First-principles data

Q: What does DFT-r2SCAN give for SbB3O6 [C2]?
A: The magnetic moment is 0.00 μB per formula unit.

Task: estimate the DFT-r2SCAN result for ZrOs2Si2 [I4/mmm].
Answer: net moment 0.00 μB/formula unit

Q: What does DFT-r2SCAN give for Ga4 Nb1 [Cm, no. 8]?
A: The M_tot per f.u. is 0.00 μB.

Q: What does optB86b-vdW give for LiH2SeI [Pmma]?
A: The magnetic moment is 0.00 μB per formula unit.

Task: estimate the DFT-PBEsol result for Co2Pd5Pt [I4/mmm] (remark: another spin order may be lower).
Answer: magnetic moment 6.16 μB per formula unit

Task: estimate the DFT-r2SCAN result for Au1 Ca4 Pd1 [C2/c, no. 15].
Answer: net magnetic moment 0.00 μB per formula unit

Q: What does r²SCAN+rVV10 give for ZrVF6 [I4/mmm]?
A: The magnetic moment is 0.00 μB/formula unit.

Q: What does DFT-PBEsol give for Mn4Co4CN [P4/mmm] (remark: another spin order may be lower)?
A: The M_tot per f.u. is 13.98 μB.

Q: What does DFT-PBEsol give for CrIr2Ni [I-4m2]?
A: The magnetic moment per formula unit is 0.00 μB.

Q: What does GAM give for MnNiAl2 [P4/mmm]?
A: The magnetic moment is 3.20 μB per formula unit.

Task: estimate the r²SCAN+U result for Cl8 Li2 Pu1 Sr1 [P-1, no. 2].
Answer: total magnetic moment per formula unit 4.00 μB

Q: What does r²SCAN+rVV10 give for Sb1 Sc1 Ti1 [P-62m, no. 189]?
A: The magnetic moment is 0.00 μB per formula unit.

Task: estimate the DFT-r2SCAN result for Co1 Hf2 La1 N4 [P2/c, no. 13].
Answer: net moment per formula unit 0.00 μB

Q: What does DFT-r2SCAN give for Cu1 O3 Sr2 [Immm, no. 71]?
A: The magnetic moment per formula unit is 0.00 μB.

Task: estimate the r²SCANh result for Ag2 As1 Rb1 S4 [I222, no. 23].
Answer: magnetic moment 0.00 μB/formula unit

Q: What does DFT-PBE give for Mn1 P1 Se3 [R-3, no. 148] (remark: in its own antiferromagnetic order)?
A: The total magnetic moment per formula unit is 0.00 μB.

Q: What does DFT-r2SCAN give for Mo5Si2 [P1]?
A: The net magnetic moment is 0.00 μB per formula unit.

Task: estimate the revTPSS result for Ag9 Au2 Mn1 [P4/mmm, no. 123] (remark: another spin order may be lower).
Answer: magnetic moment 4.16 μB per formula unit

Q: What does DFT (LDA) give for Al3 Fe2 [P-3m1, no. 164] (remark: not the ground state)?
A: The magnetic moment is 2.07 μB/formula unit.

Q: What does DFT-r2SCAN give for Ca1 Hf1 Sb2 [R-3m, no. 166]?
A: The net moment per formula unit is 0.00 μB.

Task: estimate the rev-vdW-DF2 result for Pb3S2I2 [R-3m].
Answer: net magnetic moment 0.00 μB per formula unit

Q: What does r²SCAN+rVV10 give for Hg3 Mg3 Rb4 Te8 [P-1, no. 2]?
A: The magnetic moment is 0.00 μB/formula unit.

Q: What does r²SCAN+rVV10 give for LiH2PO4 [Pna21]?
A: The net moment is 0.00 μB/formula unit.

Task: estimate the DFT-r2SCAN result for D03 CrFe3.
Answer: magnetic moment 5.70 μB per formula unit

Q: What does DFT-r2SCAN give for CoZn2In [P21/c]?
A: The net moment is 1.0 μB/formula unit.

Q: What does DFT-r2SCAN give for TaMoCo4Al2 [P4/mmm] (remark: another spin order may be lower)?
A: The magnetic moment per formula unit is 4.98 μB.

Q: What does r²SCAN+rVV10 give for BaSr2V2O8 [R-3m]?
A: The magnetic moment is 0.00 μB per formula unit.

Q: What does DFT-r2SCAN give for Mn2 Sb1 Te1 [P-6m2, no. 187] (remark: the magnetic order is undecided)?
A: The magnetic moment is 0.00 μB per formula unit.

Task: estimate the DFT-r2SCAN result for LaCu4Al6 [Pbam].
Answer: total magnetic moment 0.00 μB per formula unit

Q: What does DFT-r2SCAN give for Cs2 F12 Fe3 K1 [C2/m, no. 12] (remark: the magnetic order is undecided)?
A: The net magnetisation is 0.00 μB per formula unit.

Task: estimate the DFT-r2SCAN result for Al1 Cu2 Fe1 O4 [P-3m1, no. 164] (remark: doubtful: the run may have ended in a false, metastable or unconverged electronic or spin state; other calculations of this phase find no net moment).
Answer: total magnetic moment per formula unit 1.00 μB

Task: estimate the DFT (LDA) result for Fe1 Pt5 [Cmmm, no. 65].
Answer: magnetic moment 4.39 μB per formula unit